When tetragonal Ti2Ge in I4/mmm, no. 139 is calculated with DFT (PBEsol), the cell volume V is 92.99 Å³ and the number of formula units Z is 2.

When trigonal Ag2CuPd3 in P-3m1, no. 164 is calculated with DFT (r2SCAN), the cell volume V is 91.43 Å³ and the number of atoms in the cell is 6.

We ran PET-OMat-S (machine-learned potential) on orthorhombic MgCd2Se3 in Imm2, no. 44 and found that its cell volume V (Z = 2) is 346.2 Å³.

We ran DFT (PBEsol) on cubic InPtV6 in Pm-3, no. 200 and found that its cell volume V is 112.4 Å³ and its number of atoms in the cell is 8.

We ran SevenNet-0 (machine-learned potential) on orthorhombic Mo3FeV4 in Fmmm, no. 69 and found that its cell volume V (32 atoms) is 454.0 Å³.

We ran EAM (force field) on rhombohedral WTi in R-3m, no. 166 and found that its cell volume V (hexagonal axes) is 105.7 Å³ and its number of atoms in the cell is 6.

When Ga7P2Bi4Sb in R3m is calculated with r2SCAN+SOC, the cell volume V (hexagonal axes) is 1181 Å³ and the number of atoms in the cell is 42.

We ran r2SCAN+rVV10 on orthorhombic HgBaGeSe4 in Ama2, no. 40 and found that its cell volume V (28 atoms) is 836.6 Å³.

When tetragonal Al3SrSi in I4mm, no. 107 is calculated with DFT (r2SCAN), the cell volume V is 211.7 Å³ and the number of atoms in the cell is 10.

We ran DFT-LDA on orthorhombic Al2Ga2InAs5 in Imm2, no. 44 and found that its cell volume V is 464.6 Å³ and its number of formula units Z is 2.

When orthorhombic Au4Pd6LaSr in Immm, no. 71 is calculated with DFT (PBEsol), the cell volume V is 456.4 Å³, the number of atoms in the cell is 24 and the volume per atom is 19.02 Å³.

When rhombohedral LiSbO3 in R-3, no. 148 is calculated with PET-OMAD-S+D3(BJ) (machine-learned potential), the cell volume V (hexagonal axes) is 329.5 Å³ and the number of atoms in the cell is 30.

We ran DFT (r2SCAN) on rhombohedral PbIn2CaI6 in R3, no. 146 and found that its cell volume V (hexagonal axes) is 1355 Å³ and its number of formula units Z is 3.

When tetragonal NiPtK4H4 in P4/mmm, no. 123 is calculated with DFT (PBEsol), the cell volume V (10 atoms) is 194.0 Å³ and the volume per atom is 19.40 Å³.

When monoclinic Ba5B3O9F in Cm, no. 8 is calculated with SevenNet-l3i5+D3(BJ) (machine-learned potential), the cell volume V (36 atoms) is 635.4 Å³ and the volume per atom is 17.65 Å³.

When cubic LaB6 in Pm-3m, no. 221 is calculated with DFT-LDA, the cell volume V is 69.02 Å³ and the number of formula units Z is 1.